First-principles data

* ZnCd2Te3 (space group #9), vanadium on the Cd site: r²SCAN+rVV10, against HSE06's band edges depth of the donor charge transition level from the CBM 0.97 eV, depth ΔE of the deepest defect level from the closer of E_c and E_v 0.79 eV
* Cu2HgTeI2 (space group P31), interstitial H: r²SCAN+rVV10, against HSE06's band edges depth of the donor charge transition level from the CBM 1.17 eV, acceptor transition level relative to the valence band maximum 0.74 eV, depth ΔE of the deepest defect level from the closer of E_c and E_v 0.74 eV, formation energy of interstitial H⁺ with the Fermi level at the valence band maximum 1.13 eV